Computed values

Calculations on calcite (CaCO3) with r2SCAN yield a volume of the unit cell (hexagonal axes, Z = 6) of 370.3 Å³.
With r2SCAN, we obtain for Lu2SnC MAX phase a cell volume V of 165.3 Å³ and a number of atoms in the cell of 8.
With r2SCAN, we obtain for Sc2ZrMoN4 in Pmmn a unit cell volume (16 atoms) of 175.4 Å³.
With r2SCAN+rVV10, we obtain for CsAg5TeS2 in P4/mmm a cell volume V of 205.5 Å³, a number of formula units Z of 1 and a volume per atom of 22.83 Å³.
With r2SCAN, we obtain for Ca4Sc7ZrO16 in Pmc21 a unit cell volume of 663.6 Å³, a number of formula units Z of 2 and a volume per atom of 11.85 Å³.
Calculations on KNa in Pm-3m with PBE yield a unit cell volume of 103.5 Å³, a number of formula units Z of 1 and a volume per atom of 51.74 Å³.
Calculations on Mn3Fe3Ni2 in P4mm with PBEsol (remark: doubtful) yield a unit-cell volume (8 atoms) of 83.39 Å³.
With r2SCAN, we obtain for Ta4AuC2S in P-6m2 a unit-cell volume (Z = 1) of 113.3 Å³.